## Sr₄IrPt₃ (P6₃/mmc)
a learned potential, harmonic, on a structure that the potential relaxed and DFT didn't results
ω_upper/ω_lower of the lowest phonon gap (MLIP, 1 if none): 1
vibrational zero-point energy calculated with a machine learning force field: 19.2 meV per atom
S_vib (298 K, MLIP): 359.2 J/(mol K)